TASK gives Br4CsF2RbV (space group I-4m2) (remark: another spin order may be lower) a total magnetic moment of 1.00 μB/formula unit.

EV93 gives clinopyroxene manganese metagermanate (remark: not the ground state) a total magnetic moment of 5.00 μB/formula unit.